DFT results

Task: estimate the DFT-LDA result for Al2InSb2As (space group Imm2).
Answer: conventional cell volume 334.1 Å³, number of formula units Z 2 and volume per atom 27.84 Å³

Task: estimate the RPBE result for TiN (titanium(III) nitride).
Answer: unit cell volume (8 atoms) 78.22 Å³

Q: What does r2SCAN meta-GGA give for Hf2AsP (space group P63/mmc)?
A: The conventional cell volume is 149.7 Å³ and the number of atoms in the cell is 8.

Q: What does r2SCAN meta-GGA give for W5Au3 (space group Im-3m)?
A: The cell volume (16 atoms) is 261.6 Å³ and the volume per atom is 16.35 Å³.

Task: estimate the r2SCAN meta-GGA result for SnZnMg (space group F-43m).
Answer: unit-cell volume 259.2 Å³ and number of atoms in the cell 12

Task: estimate the OFR2 result for Li2ZrP2 (space group P-3m1).
Answer: volume of the unit cell 83.75 Å³, number of formula units Z 1 and volume per atom 16.75 Å³

Task: estimate the r2SCAN meta-GGA result for V2TiH4 (space group I4/mmm).
Answer: cell volume (Z = 2) 105.1 Å³

Q: What does r2SCAN meta-GGA give for A15 RhCr3 (space group Pm-3n)?
A: The unit cell volume (8 atoms) is 96.46 Å³.

Task: estimate the r2SCAN meta-GGA result for SrZr3CS5 (space group Pbam).
Answer: unit-cell volume 822.0 Å³ and number of atoms in the cell 40

Task: estimate the PBE0 result for Nb3ZnNaO9 (space group Cc).
Answer: volume of the conventional unit cell (Z = 4) 681.0 Å³

Q: What does MACE-MPA-0 (machine-learned potential) give for Cu2HgPbSe2Te2 (space group C2)?
A: The volume of the unit cell (Z = 2) is 467.8 Å³ and the volume per atom is 29.24 Å³.

Q: What does r2SCAN meta-GGA give for Ge2STe (space group Cm)?
A: The volume of the conventional unit cell is 396.5 Å³ and the number of formula units Z is 4.

Q: What does HSE06 hybrid DFT give for CdNa2SiSeS3 (space group Cmc2_1)?
A: The volume of the conventional unit cell (32 atoms) is 702.8 Å³ and the volume per atom is 21.96 Å³.

Q: What does r2SCAN meta-GGA give for TmBN2 (space group R-3m)?
A: The unit cell volume (hexagonal axes, 12 atoms) is 160.8 Å³.

Task: estimate the DFT (PBE) result for BiKO2 (space group C2/c).
Answer: unit cell volume 325.4 Å³ and number of atoms in the cell 16

Q: What does rSCAN give for Ga5P3Se3 (space group Pmm2)?
A: The cell volume (11 atoms) is 248.2 Å³ and the volume per atom is 22.56 Å³.

Q: What does DFT (PBEsol) give for 4H-carborundum (space group P6_3mc)?
A: The conventional cell volume (Z = 4) is 82.55 Å³.

Task: estimate the PET-MAD-S 1.6 (machine-learned potential) result for Ge5C3 (space group Pmm2).
Answer: volume of the conventional unit cell 112.9 Å³, number of formula units Z 1 and volume per atom 14.11 Å³

Task: estimate the r2SCAN+D3(BJ) result for In3AlN4 (space group R3m).
Answer: unit cell volume (hexagonal axes) 340.2 Å³ and number of atoms in the cell 24

Q: What does r2SCAN+rVV10 give for SnZr2O6 (space group P2_1/c)?
A: The unit cell volume is 215.5 Å³ and the number of formula units Z is 2.

Task: estimate the r2SCAN meta-GGA result for LaThB2N2 (space group P21/m).
Answer: unit cell volume (Z = 2) 165.8 Å³

Task: estimate the PBE+U result for Cu3Cr4O8 (space group P-1).
Answer: cell volume (15 atoms) 202.1 Å³

Task: estimate the optB88-vdW result for chalcopyrite manganese germanium phosphide.
Answer: unit cell volume 325.4 Å³ and number of atoms in the cell 16

Task: estimate the GFN1-xTB (tight binding) result for Al2Ga2P3Sb (space group Amm2).
Answer: cell volume 366.1 Å³ and number of atoms in the cell 16